Crystal; Theory; Average bond length from Si to its 4 closest atoms [Å]
y-O7Si2Y2; r2SCAN; 1.627